Simulation summary

Q: What does GGA-PBEsol give for PbAs₂O₆ (P3̄1m)?
A: The modulus of rigidity (Hill average) is 58.63 GPa, the Young's modulus E in the Hill approximation is 152.0 GPa, the elastic constant C11 is 272.0 GPa, the elastic constant C12 is 113.2 GPa and the elastic constant C13 is 67.26 GPa.

Task: estimate the GGA-PBEsol result for ZrTi₂C₃ (P3̄m1).
Answer: phonon-induced electrical resistivity parallel to the basal plane at room temperature 15.60 uOhm cm, phonon-induced electrical resistivity in the c direction at room temperature 13.70 uOhm cm, electron-phonon coupling strength λ 0.199 and electronic mean free path ℓ at room temperature 19.66 nm

Task: estimate the r²SCAN result for Rh₂IrSn₃ (Amm2).
Answer: computed E_gap 0.0 eV

Q: What does SCAN give for B2AsBi (P-4m2) (on the lattice of B2AsSb)?
A: The computed E_gap is 0.4 eV.

Task: estimate the VASP (PBE) result for MoC electrode on a HfO₂/SiO₂ bilayer (2.1 nm/0.7 nm) with the oxygen plane missing 3 of its atoms, the contact plane missing 4 and the second plane containing 3 nitrogen.
Answer: Vth -0.228 V, log₁₀(J_gate) -2.84 A/cm², sheet carrier concentration in the channel 14.3 10¹²/cm² and WF_eff 3.98 eV

Q: What does GGA-PBEsol give for PtInAl (R3̄m)?
A: The net magnetic moment μ is 0.0 Bohr magnetons per atom.

Q: What does r2SCAN+rVV10 give for HfSeI₂ (Pnma)?
A: The volume per atom is 35 A^3/atom.

Q: What does r²SCAN give for Be₃Te₂IBr (I4̄2d)?
A: The net magnetic moment μ is 0.0 Bohr magnetons per atom.